Simulation summary

Crystal; Space group; System; Functional; 193 nm transmittance as a wire-grid polarizer [%]
Mn2VO5; C2/c, No. 15; gap: HSE06, wavelength: 193, period: 100, width: 30, height: 300; Meep, on r2SCAN with the gap of HSE06; 9